Formula & Space group & Functional & Unit-cell volume [Å³] & Number of formula units Z \\
\hline
AuLa2Pt & P21/m, no. 11 & DFT-r2SCAN & 212.2 & 2 \\